According to r2SCAN+rVV10, CdAlBiTe (R3m, No. 160) (600 K) has a frequency ω at which the normalized cumulative κ<sub>L</sub> reaches 50% of 29 cm^-1 and a frequency ω at which the normalized cumulative κ<sub>L</sub> reaches 90% of 66 cm^-1.
At the DFT (r2SCAN) level, ThAl (Cmcm, No. 63) (remark: the magnetic order is undecided) shows a magnetic moment of 0.23 μ_B/atom.
According to DFT (r2SCAN), Y2NbPt3Ge4 (P-4m2) has a density of states at the Fermi level of 0.36 per eV per atom.
According to DFT (LDA), MgTiZr<sub>2</sub>C (P4/mmm, No. 123) (at the lattice parameters of MgScZr<sub>2</sub>C) has a DOS near E<sub>F</sub> (about ±0.2 eV) of 0.651 states/eV per atom.